Computed values

DFT-PBEsol predicts that trigonal indium copper titanium chloride (InCuTiCl6) (P312) has a cell volume of 226.2 Å³, a number of atoms in the cell of 9 and a volume per atom of 25.14 Å³.

DFT-PBEsol gives Sn2Ge5Si (I-42m) a cell volume of 403.2 Å³ and a number of formula units Z of 2.

DFT (LDA) predicts that WZrC2 (R-3m) has a cell volume (hexagonal axes) of 133.6 Å³ and a number of atoms in the cell of 12.

PET-OMat-S (machine-learned potential) predicts that rhombohedral PbMgSeTe (R3m) has a cell volume (hexagonal axes, 12 atoms) of 337.8 Å³ and a volume per atom of 28.15 Å³.

PET-OMAD-S (machine-learned potential) gives trigonal BeZn3S3Se (P3m1) a cell volume (8 atoms) of 149.3 Å³.

DFT-r2SCAN predicts that Lu2Sn2O7 (Fd-3m) has a cell volume of 1093 Å³ and a number of atoms in the cell of 88.

optB88-vdW predicts that tetragonal intermetallic WMoPt4 (P4/mmm) has a cell volume (6 atoms) of 93.74 Å³.

OFR2 predicts that HfTi3WC5 (R3m) has a cell volume (hexagonal axes, Z = 3) of 317.2 Å³ and a volume per atom of 10.57 Å³.

AM05 gives hexagonal BiTeF (P63mc) a cell volume of 166.4 Å³ and a number of atoms in the cell of 6.

DFT-PBE predicts that ScSi2VO8 (I-4m2) has a cell volume (24 atoms) of 243.2 Å³ and a volume per atom of 10.13 Å³.

DFT-r2SCAN gives triclinic CuSeF (P-1) a cell volume of 96.54 Å³ and a number of formula units Z of 2.

PET-OMat-S (machine-learned potential) gives KAuSe (Cmcm) a cell volume (Z = 4) of 391.7 Å³.

DFT-HSE06 predicts that tetragonal barium zinc fluoride (Ba2ZnF6) (I4/m) has a cell volume (Z = 2) of 291.4 Å³ and a volume per atom of 16.19 Å³.

r2SCAN+SOC gives hexagonal scandium platinum selenide (Sc6PtSe2) (P-62m) a cell volume (Z = 1) of 181.4 Å³.

r2SCAN+D3(BJ)-ATM gives K2PdC2 (P-3m1) a cell volume (5 atoms) of 116.9 Å³ and a volume per atom of 23.38 Å³.

DFT-PBEsol predicts that sulvanite Cu3NbSe4 (P-43m) has a cell volume (8 atoms) of 175.1 Å³.